Computed values

NiCoF4 (Cmmm, no. 65) by LDA (VWN)+U => total spin moment per formula unit 1.00 μB
Ti3P (I-4) by r²SCAN => net magnetic moment 0.00 μB per formula unit
OsRb3Se4 (I4/mmm, no. 139) by HSE06 (remark: another spin order may be lower) => magnetic moment per formula unit 1.17 μB
Bi2Te (P-3m1, no. 164) by r2SCAN+rVV10 => magnetic moment 0.00 μB/formula unit